Calculated properties

* Co3NiB4 (space group Pm): r²SCAN real part of the dielectric constant at a wavelength of 633 nm -0.68, ε″(633 nm) 27
* Fe6IrGe (space group R-3m): r²SCAN real part of the dielectric constant at a wavelength of 633 nm -5.1, ε″(633 nm) 22
* Hf8Pd3In (space group P4/mmm): r²SCAN real part of the dielectric constant at a wavelength of 633 nm -0.94, ε″(633 nm) 27
* Hf2ZnSb3 (space group P-4m2): r²SCAN real part of the dielectric constant at a wavelength of 633 nm 3.9, ε″(633 nm) 17